DFT results

Within r2SCAN+rVV10, L21 Co$_{2}$FeAl (100) on orthorhombic Ba$_{5}$Sb$_{4}$ (100) (remark: this method failed a lab check: work of separation) is found to have a work of separation per unit area of 2.07 J/m².